## Ca2Pt2InGa3 (Cm, monoclinic)
DFT-r2SCAN results
permittivity at 633 nm (ε1): -2.3
permittivity at 633 nm (ε2): 15

## Nb2C (P-3m1, trigonal)
DFT-r2SCAN results
permittivity at 633 nm (ε1): 5.3
permittivity at 633 nm (ε2): 24

## HfRh5Zn4 (P4/mmm)
DFT-r2SCAN results
permittivity at 633 nm (ε1): -0.45
permittivity at 633 nm (ε2): 16

## ScMnRh2 (P4/mmm, tetragonal)
DFT-r2SCAN results
permittivity at 633 nm (ε1): -1.6
permittivity at 633 nm (ε2): 16

## CoPtSi4 (P4/mmm)
DFT-r2SCAN results
permittivity at 633 nm (ε1): 1.4
permittivity at 633 nm (ε2): 8.6

## Tl5Cu14Se10 (C2/m, monoclinic)
DFT-r2SCAN results
permittivity at 633 nm (ε1): 11
permittivity at 633 nm (ε2): 9.7

## Fe5Rh4Ir (P4/mmm)
DFT-r2SCAN results
permittivity at 633 nm (ε1): 3.8
permittivity at 633 nm (ε2): 24

## Ni2InGa (P63/mmc)
DFT-r2SCAN results
permittivity at 633 nm (ε1): 2.9
permittivity at 633 nm (ε2): 15

## Pt12Ga3Sb (P4/mmm)
DFT-r2SCAN results
permittivity at 633 nm (ε1): 11
permittivity at 633 nm (ε2): 41

## Ca3Ag3Zn2 (Cmcm, orthorhombic)
DFT-r2SCAN results
permittivity at 633 nm (ε1): -13
permittivity at 633 nm (ε2): 12

## SrYSi3 (Cmcm, orthorhombic)
DFT-r2SCAN results
permittivity at 633 nm (ε1): -4.8
permittivity at 633 nm (ε2): 13

## SrPdAl3 (I4mm, tetragonal)
DFT-r2SCAN results
permittivity at 633 nm (ε1): -13
permittivity at 633 nm (ε2): 16

## ScNbCo (C2/m, monoclinic)
DFT-r2SCAN results
permittivity at 633 nm (ε1): 5.7
permittivity at 633 nm (ε2): 25

## HfNbRh6 (P-6m2, hexagonal)
DFT-r2SCAN results
permittivity at 633 nm (ε1): 13
permittivity at 633 nm (ε2): 33

## La4CoPt (C2/c, monoclinic)
DFT-r2SCAN results
permittivity at 633 nm (ε1): 2.4
permittivity at 633 nm (ε2): 16

## La4Al5Br2 (Cmmm, orthorhombic)
DFT-r2SCAN results
permittivity at 633 nm (ε1): 2.6
permittivity at 633 nm (ε2): 13

## MgAg6 (R-3m, rhombohedral)
DFT-r2SCAN results
permittivity at 633 nm (ε1): -19
permittivity at 633 nm (ε2): 1.6

## NbMoC (Fdd2)
DFT-r2SCAN results
permittivity at 633 nm (ε1): 4.6
permittivity at 633 nm (ε2): 24

## CsTlPb (Cm, monoclinic)
DFT-r2SCAN results
permittivity at 633 nm (ε1): 7.6
permittivity at 633 nm (ε2): 11

## NiAs-type MoN
DFT-r2SCAN results
permittivity at 633 nm (ε1): -2.2
permittivity at 633 nm (ε2): 12

## L12 LaTl3 (Pm-3m, cubic)
DFT-r2SCAN results
permittivity at 633 nm (ε1): -20
permittivity at 633 nm (ε2): 16

## Pd2PtSn4 (C2/m)
DFT-r2SCAN results
permittivity at 633 nm (ε1): -6.3
permittivity at 633 nm (ε2): 20

## Sc5Ni2Ir (I4/mcm, tetragonal)
DFT-r2SCAN results
permittivity at 633 nm (ε1): 1.0
permittivity at 633 nm (ε2): 17

## SrPt3P (P4mm)
DFT-r2SCAN results
permittivity at 633 nm (ε1): -3.4
permittivity at 633 nm (ε2): 18

## CaCu2In5 (Immm, orthorhombic)
DFT-r2SCAN results
permittivity at 633 nm (ε1): -21
permittivity at 633 nm (ε2): 32

## MoAlSi (Fdd2, orthorhombic)
DFT-r2SCAN results
permittivity at 633 nm (ε1): 11
permittivity at 633 nm (ε2): 23

## Nb3VMo4 (Pmmm, orthorhombic)
DFT-r2SCAN results
permittivity at 633 nm (ε1): -2.2
permittivity at 633 nm (ε2): 23

## La6SeS5 (C2/m)
r2SCAN+rVV10 results
permittivity at 633 nm (ε1): -3.1
permittivity at 633 nm (ε2): 2.0

## Hf5AlSn2 (I4/mcm, tetragonal)
DFT-r2SCAN results
permittivity at 633 nm (ε1): 0.94
permittivity at 633 nm (ε2): 16

## PuNi (Cmcm, orthorhombic)
DFT-r2SCAN results
permittivity at 633 nm (ε1): -1.1
permittivity at 633 nm (ε2): 24

## LaZrTaN3 (P21/m)
DFT-r2SCAN results
permittivity at 633 nm (ε1): 4.6
permittivity at 633 nm (ε2): 8.9

## Sr2CaGeN (P4/mmm, tetragonal)
r2SCAN+rVV10 results
permittivity at 633 nm (ε1): 4.4
permittivity at 633 nm (ε2): 1.7